Computed values

Q: What does PBEsol give for NbSiTi (space group P4/nmm) (remark: without LO-TO splitting)?
A: The top zone-centre optical mode is 389 cm⁻¹.

Task: estimate the r²SCAN with HSE06's shift result for amorphous Ge13Se47Te30S10 (remark: a learned potential made the glass).
Answer: n(1550 nm) 3.316

Task: estimate the HSE06 result for AcK4O12Pu3 (space group I4/mmm).
Answer: theoretical band gap 2.1 eV

Task: estimate the r2SCAN result for Pt5Si2Sr (space group Immm).
Answer: reflectivity for light of wavelength 450 nm 53 %, reflectivity for light of wavelength 550 nm 53 %, reflectivity for light of wavelength 633 nm 56 % and reflectivity for light of wavelength 650 nm 57 %

Task: estimate the r2SCAN result for CHfV2 (space group Cmmm) (at the lattice parameters of HfTi2C).
Answer: electron spin polarization in an energy window around EF 25.85 % and maximum spin magnetic moment on a single atom 0.359 μB

Task: estimate the r²SCAN+rVV10 result for the HgMgSe4Zn2(102) surface (space group I-4).
Answer: surface energy 0.5 J m⁻²

Task: estimate the r2SCAN result for CeSnTl2 (space group P4/mmm).
Answer: plasma energy ħω_p 4.85 eV, Fermi velocity vF (rms) 6.02 ×10⁵ m/s, ρ0 × λ 14.1 ×10⁻¹⁶ Ω m², minimum plasma frequency 4.78 eV, max. plasma freq. 4.99 eV and ρ × λ (best axis) 13.1 ×10⁻¹⁶ Ω m²

Task: estimate the r2SCAN result for δ-AuSn (space group P63/mmc) (+2% uniaxial strain along [1-100]).
Answer: length of lattice vector c 5.574 Å, crystal density 11.36 g/cm³, avg. NN distance rNN 2.834 Å, first-shell Au bond distance (max.) 2.890 Å and average transverse strain -0.746 %
Experiment gives unstrained AuSn (NiAs type, P63/mmc) a = 4.32, c = 5.52 Å. Experiment gives unstrained AuSn (P63/mmc) a density of 11.833 g/cm³ (287.8 K, specific gravity of alloy at this composition).

Task: estimate the r2SCAN result for BrCsF2 (space group R-3m).
Answer: energy above hull (E_hull) 10 meV/atom, cohesive energy Ec 2.83 eV atom⁻¹ and crystal density 3.36 g/cm³

Q: What does r²SCAN+rVV10 give for the cubic Ta (110)/triclinic Ca2V2O7 (001) interface?
A: The minimum distance across the interface d_min is 2.00 Å and the dipole potential step across the interface is -0.478 eV.

Task: estimate the r²SCAN with HSE06 band edges result for B_C in B2C2Mg (space group Cmce) (Wyckoff position 8f (0, 0.08, 0.77), at the chemical potential limit most favorable to the defect) (remark: further charges may be stable).
Answer: E_form at the VBM (q = 0) 1.98 eV and E_form at the VBM (q = -1) 2.72 eV

Q: What does r2SCAN give for Ag2AlS4Sb (space group P1) (remark: signs depend on the cell's orientation)?
A: The electro-optic coefficient r52 is -5.84 pm/V, the electro-optic coefficient r63 is -5.39 pm/V, the electro-optic coefficient r11 is -5.29 pm/V, the electro-optic coefficient r62 is -4.86 pm/V, the electro-optic coefficient r53 is -4.44 pm/V and the electro-optic coefficient r23 is -3.76 pm/V.

Q: What does r²SCAN+rVV10 give for F10I6Rb6Sn5 (space group C2/m)?
A: The mean atomic volume is 28 Å3/atom.

Q: What does HSE06 give for Sn2SrTe3 (space group C2/m)?
A: The theoretical widest DOS gap near the Fermi level EF is 1.167 eV and the theoretical energy gap between occupied and unoccupied states is 1.167 eV.

Q: What does r2SCAN give for AgCaInY (space group F-43m)?
A: The ΔHf is -0.5 eV atom⁻¹.

Task: estimate the r2SCAN result for P2Rh3Sr (space group C2/m).
Answer: ΔHf -0.9 eV atom⁻¹

Task: estimate the HSE06 result for BrCaClO2Sr2 (space group I4mm).
Answer: theoretical band gap 4.6 eV

Task: estimate the HSE06 result for Vac_O^{0} (site 1 of 4) in AsNbO4 (space group Pc) (24-atom simulation cell).
Answer: theoretical widest DOS gap near the Fermi level EF 1.868 eV and theoretical energy gap between occupied and unoccupied states 1.868 eV

Q: What does HSE06+BSE give for CsO8ScSe2 (space group P-3m1)?
A: The binding energy E_bind of the lowest momentum-direct exciton is 2.000 eV and the n(589 nm) with excitonic effects is 1.728.

Q: What does r²SCAN+rVV10 give for the cubic C (111)/cubic Si (111) interface, coincidence cell 2?
A: The minimum distance across the interface d_min is 1.94 Å.

Q: What does r²SCAN+rVV10 give for the Nb (110)/Mg-terminated cubic perovskite-type KMgF3 (001) interface (remark: this method failed a lab check: a work of adhesion's change between two substrates)?
A: The ideal work of separation is 0.62 J m⁻², the work of adhesion Wad (at most 2γ_metal) is 0.62 J m⁻² and the Young–Dupré contact angle is 139 degrees.

Q: What does r²SCAN+rVV10 give for AsP2Sb3Th6 (space group C2/m)?
A: The ⟨ε2^inter⟩ (800–2500 nm) is 25.

Task: estimate the r²SCAN+U result for F5Mn4O3 (space group Imm2).
Answer: theoretical band gap 0.0 eV

Q: What does r2SCAN give for NbNiTa (space group Ima2)?
A: The second-order elastic constant C44 is 63.0 GPa, the second-order elastic constant C55 is 86.3 GPa and the second-order elastic constant C66 is 86.5 GPa.

Q: What does r²SCAN+rVV10 give for rock-salt BiPu?
A: The bulk modulus B is 52 GPa.
As measured, it has a bulk modulus of 61 GPa (NaCl type).

Q: What does r2SCAN give for Hf3La4O12 (space group P-1)?
A: The Pugh's ductility index (B/G) is 2.47, the compressional wave velocity is 5.59 km s⁻¹, the shear sound velocity is 2.87 km s⁻¹, the Debye sound velocity vD is 3.21 km s⁻¹, the ΘD is 391 K and the minimum phonon thermal conductivity is 1.1 W/m-K.

Task: estimate the r2SCAN result for MoTa (space group Pm-3m).
Answer: mean linear thermal expansion coefficient at 300 K within the full quasi-harmonic approximation (r2SCAN) 6.0 10⁻⁶/K and proportion of the positive part of the thermal expansion coefficient α at 300 K cancelled by phonons with Grüneisen parameter γ < 0, from the r2SCAN functional 0.00 %

Task: estimate the r2SCAN result for half-Heusler BiGdNi (for T = 300 K).
Answer: phononic part of the thermal conductivity 8.0 W/m-K, κL (isotopically pure) 8.1 W/m-K, lattice thermal conductivity at a grain size of 100 nm 5.9 W/m-K, lattice contribution to the thermal diffusivity 4.5 mm²/s, isochoric heat capacity per unit volume 1.77 MJ/(m³ K) and anharmonic phonon line width in % of frequency (heat-capacity-weighted average) 0.86

Q: What does r2SCAN give for HgTi (space group P4/nmm)?
A: The shear modulus is 38 GPa and the elastic modulus (E) is 101 GPa.

Task: estimate the r²SCAN+rVV10 result for C13H21NaO4 (space group P1).
Answer: electron effective mass mn* (density of states) 3.7 mₑ, effective density of states in the conduction band at 300 K 1.8e+20 cm^-3, energy difference between the first and second conduction bands 0.00 eV, hole effective mass 32 mₑ, density-of-states mass md* for holes 11 mₑ and effective density of states for holes at T = 300 K 9e+20 cm^-3

Task: estimate the r2SCAN result for GaLa3Pd12 (space group P4/mmm).
Answer: Bader volume averaged over La sites 18.1 Å^3, Bader volume averaged over Pd sites 17.9 Å^3 and Bader volume averaged over Ga sites 12.4 Å^3

Q: What does r2SCAN give for CGaTaV (space group P6_3mc)?
A: The ε″ (interband, 3 eV) is 20 and the ε″ (interband, 5 eV) is 14.